With r2SCAN meta-GGA, we obtain for Si6CSn3Ge2 (space group C2) an average distance d_avg from Ge to the 4 nearest atoms of 2.467 Å and an average distance d_avg from Sn to the 4 nearest atoms of 2.555 Å.